Calculated properties

Formula, Symmetry, System, Functional, Lattice thermal conductivity κ_L of an individual 100 nm crystallite along the a axis [W m⁻¹ K⁻¹], Lattice contribution to the thermal conductivity along b within one grain of size 100 nm [W m⁻¹ K⁻¹], Phonon thermal conductivity in the c direction inside one 100 nm grain [W m⁻¹ K⁻¹]
InHg2CuS4, "Pmn21, No. 31", temp. 300 K, r2SCAN meta-GGA, 1.3, 0.61, 0.74
CsSnS3, P-1, at 300 K, r2SCAN+rVV10, 1.5, 0.55, 0.95